Simulation summary

| formula | space group | system | functional | remark | result |
|---|---|---|---|---|---|
| rhombohedral C12H36Cl3CrO6S6 | R-3 | - | r2SCAN+rVV10 | - | H–C nearest-neighbor distance 1.09 Å; O–S nearest-neighbor distance 1.55 Å; Cr–O nearest-neighbor distance 1.98 Å; H–Cl nearest-neighbor distance 2.50 Å |
| NiRuZnAl | F-43m | - | r2SCAN | - | lightness (L*) 77; CIE a* 0.00; colour coordinate b* 2; CIE 1976 a,b chroma 2 |
| monoclinic Pb4Ge2S3Se3 | C2/m | - | MACE-MPA-0 (machine-learned potential) | - | lowest zone-centre optic mode frequency (negative when imaginary) -78.41 cm-1 |
| tetragonal IrAlO4 | I4_1md | +2% axial strain along [110] at fixed cross-section | optB88-vdW | - | density of states within about 0.4 eV of the Fermi energy 0.342 states/eV per atom |
| Pd2In3 | P-3m1 | - | r2SCAN | - | phonon free energy Fph(50 K) 20 meV/atom; phonon free energy Fph(100 K) 14 meV/atom; phonon free energy Fph(200 K) -12 meV/atom; phonon free energy Fph(298 K) -50 meV/atom; phonon free energy Fph(600 K) -211 meV/atom; phonon free energy Fph(1000 K) -484 meV/atom |
| tetragonal Y2Pd2In | P4/mbm | - | r2SCAN | - | Re εr at 633 nm wavelength -2.3; absorptive part ε2 of the complex permittivity for 633 nm light 14 |
| SiPF7 | R3m | - | HSE06 | - | calculated VBM–CBM gap 7.63 eV |
| orthorhombic BaWO4 (barium tungstate) | Cmcm | - | r2SCAN | - | electron effective mass m* 0.73 m0 |
| CaBiS2Cl | C2/m | - | r2SCAN with spin–orbit coupling | - | SOC-induced valence-band spin splitting 0.00 meV; k-linear spin-splitting coefficient of the valence band 0.00 eV Å; magnitude of the conduction-band spin splitting 0.00 meV; k-linear conduction-band spin-splitting coefficient 0.00 eV Å |
| monoclinic RbAlTi3O8 | Cm | - | r2SCAN | - | bandgap (r2SCAN, SOC not included) 3.04 eV |
| tetragonal YPd4In3 | P4/mmm | - | r2SCAN | - | unscreened Drude plasma energy 6.10 eV; lowest bulk plasmon energy 11.52 eV; localized surface plasmon resonance quality factor −ε1/ε2 at 633 nm 0.25; total solar absorptance of an opaque surface 38 %; luminous transmittance of a 10 nm thick film 36 %; bandwidth of hyperbolic dispersion 0.00 eV |
| tetragonal CuGa3P2Se2 | P-4m2 | - | r2SCAN | - | phonon free energy Fph(50 K) 37 meV/atom; phonon free energy Fph(100 K) 34 meV/atom; phonon free energy Fph(200 K) 17 meV/atom; phonon free energy Fph(298 K) -10 meV/atom; phonon free energy Fph(600 K) -135 meV/atom; phonon free energy Fph(1000 K) -360 meV/atom |
| hexagonal gallium nitride | - | C_Ga center | HSE06 | - | ε(+1/+2) − Ev 0.16 eV; Ec − ε(+1/+2) 3.04 eV |
| Ca3AuSb2 | Pnma | - | r2SCAN+rVV10 | - | Au–Sb nearest-neighbor distance 2.77 Å; Ca–Au nearest-neighbor distance 3.02 Å |
| Ta5Al3 | C2/m | - | r2SCAN | - | density 12.1 g/cm³ |
| triclinic ZnHg3W2O8 | P1 | - | r2SCAN | - | mean Hg–neighbor distance (4 nearest neighbors) 2.567 Å |
| cubic CdThF6 | Fm-3m | - | r2SCAN | - | volume 22.1 Å³/atom |
| triclinic BaZnCo2F8 | P-1 | - | r2SCAN+U | - | electron effective mass m* 0.98 m0 |
| monoclinic MnV2O4 | P2_1/c | - | HSE06 | - | calculated VBM–CBM gap 2.57 eV |
| BaCeCuS3 | Cmcm | - | r2SCAN+rVV10 | - | occupation n_5p per Ba atom 6.0; centroid of the occupied Ba 5p PDOS (E_VBM = 0) -13.90 eV; occupation n_5d per Ce atom 1.9; occupation n_4f per Ce atom 1.3; centroid of the occupied Ce 4f PDOS (E_VBM = 0) -0.30 eV; occupation n_3d per Cu atom 9.7 |
| tetragonal Ta2WAl | P4/mmm | Ta_Al (q = 0) center, 32 atoms per supercell, pure elements as reference | LDA | doubtful: it includes the strain energy of another functional's geometry | ΔEf 0.29 eV |
| hexagonal Y3Mg3Rh2Al | P-62m | - | r2SCAN | - | yttrium 4d density of states at the Fermi energy per eV per yttrium atom 0.85; rhodium 4d density of states at the Fermi energy per eV per rhodium atom 0.33; aluminum 3p density of states at the Fermi energy per eV per aluminum atom 0.68 |
| monoclinic Na2Ti4O9 (sodium tetratitanate) | C2/m | - | r2SCAN | - | density 3.63 g/cm³; E_hull (compound itself excluded from the hull) 14 meV/atom; cohesive energy (E_coh) 6.17 eV/atom |
| W2Co3Si Laves phase | - | - | r2SCAN | - | bulk elastic modulus 315 GPa |